Simulation summary

When C on Al's site next to Cl on O's site in α-Al2O3 [R-3c] is calculated with PBE0 (remark: C_Al–Cl_O can rearrange into a lower defect), the pair binding energy (positive if bound) for (C_Al–Cl_O)²⁺ from C_Al⁺ + Cl_O⁺ is 0.81 eV, the pair binding energy (positive if bound) for (C_Al–Cl_O)⁺ from C_Al⁰ + Cl_O⁺ is 1.48 eV and the pair binding energy (positive if bound) for (C_Al–Cl_O)⁰ from C_Al⁻ + Cl_O⁺ is 1.81 eV.